Calculations on interstitial Zn (Zn_{i}) in C4Ti5V (space group C2/m, no. 12) with r2SCAN meta-GGA yield a voltage for one added Zn atom of -1.39 V, a volume that one added Zn atom takes up of 16.7 Å³ and a change of the cell's net moment with one Zn atom added of 0.00 μB.